Formula  Space group  System  Method  Result
cubic Cr4TaTi  F-43m  (110) in-plane biaxial strain of +1%  DFT (r2SCAN)  wavenumber of the lowest-lying optical phonon at the Brillouin zone centre (negative if imaginary) 173.8 cm-1
tetragonal Au4V  I4/mmm  -  MACE-MPA-0 (machine-learned potential)  wavenumber of the lowest-lying optical phonon at the Brillouin zone centre (negative if imaginary) 40.49 cm-1
AlNbO4  F-43m  -  DFT (r2SCAN)  wavenumber of the lowest-lying optical phonon at the Brillouin zone centre (negative if imaginary) 43.25 cm-1; average ε_∞ 2.224; orientationally averaged refractive index in the long-wavelength limit 1.491; optical anisotropy Δn (n_e − n_o) 0.000
tetragonal Ni2Si2Sr  I4/mmm  -  HSE12s  wavenumber of the lowest-lying optical phonon at the Brillouin zone centre (negative if imaginary) 83.08 cm-1